calcium zirconium sulfide (CaZr$_4$S$_8$) (C2/m) by DFT-r2SCAN => colour CIELAB (L*) 57, colour CIELAB (a*) -6, colour CIELAB (b*) -13, colour CIELAB (C*) 14